According to r2SCAN, Zn2AlAsO6 (C2/c) (absolute temperature 600 K) has a median mean free path Λ of thermal energy carriers of 50 nm, a median group velocity v_g of the heat carriers of 3.7 km s⁻¹ and a κ-weighted median phonon relaxation time of 9.4 ps.
According to r2SCAN+rVV10, NpOCl4 (I4/m) (absolute temperature 300 K) has a median mean free path Λ of thermal energy carriers of 13 nm, a median group velocity v_g of the heat carriers of 4.3 km s⁻¹ and a κ-weighted median phonon relaxation time of 3.0 ps.